- A15 V₃Si (Pm3̄n): MACE-MPA-0 (machine-learned potential) lowest optical-branch frequency at the BZ center (negative for an imaginary mode) 125.0 1/cm
- Cl1 Cs1 Mn2 O7 V2 (Pma2): r2SCAN+U cV(298 K) 0.516 J/(g K)
- rhombohedral LaAlO3 (R-3c), Hf on Al's site next to a vacancy of Al: PBE0 (remark: the host may rearrange around Hf_Al–v_Al(+1); a level of Hf_Al–v_Al may be missing) Eb (isolated defects minus complex) for Hf_Al• + V_Al× → (Hf_Al–V_Al)• -0.06 eV
- ScNbMo2 (Fm-3m): r²SCAN theoretical electronic band gap 0.0 eV
- MgCrVO4 (Imma): r2SCAN+U heat of formation -2.7 eV/atom
- Cd2Hg3Zn3S8 (P3m1): PBEsol lowest optical-branch frequency at the BZ center (negative for an imaginary mode) 18.27 1/cm, average κL at room temperature 1.714 W/(m K), basal-plane (⊥ c) lattice thermal conductivity at room temperature 2.065 W/(m K), orientation-averaged phonon thermal conductivity at room temperature for isotopically pure material 1.746 W/(m K)
- Ni1 O4 Ta1 (I4₁md), (110) surface plane, 7.0 Å thick layer: PET-OMat-S (machine-learned potential) surface energy 0.8 J m⁻²
- Na4PbGe2S6 (C2): r²SCAN volume 23 Å³/atom
- Co1 Mg1 Mn3 Ni3 (P4/nmm): r²SCAN volume 12 Å³/atom
- Sr2Zn4Sn3Bi (P-4m2): r²SCAN avg. Im ε_inter for λ from 800 to 2500 nm 16
- Mg16AgAl12 (R3m): r²SCAN number of electrons in occupied 4d states per Ag atom 9.8, occupied Ag 4d band center relative to the Fermi level -5.51 eV, number of electrons in occupied 3p states per Al atom 3.0, occupied Al 3p band center relative to the Fermi level -3.26 eV
- Cd1 Cs1 Lu1 Te3 (Cmcm): r2SCAN+rVV10 vibrational free energy at 50 K 15 meV atom⁻¹, vibrational free energy at 100 K 5 meV atom⁻¹, vibrational free energy at 200 K -28 meV atom⁻¹, vibrational free energy at 298 K -74 meV atom⁻¹, vibrational free energy at 600 K -258 meV atom⁻¹, vibrational free energy at 1000 K -562 meV atom⁻¹
- P4S5 (P21): r2SCAN+rVV10 nearest-neighbour bond length d(P–S) 1.94 Å
- CsBrF4 (Immm): r²SCAN static relative permittivity 7
- Ba1 F5 Y1 (C2/c), T = 300 K: r²SCAN frequency ω at which the normalized cumulative κL of 100 nm grains reaches 50% 65 1/cm, frequency ω at which the normalized cumulative κL of 100 nm grains reaches 90% 222 1/cm
- Rh2 Si4 Y1 (Pnma): r²SCAN nearest-neighbour bond length d(Rh–Si) 2.43 Å, nearest-neighbour bond length d(Y–Si) 2.86 Å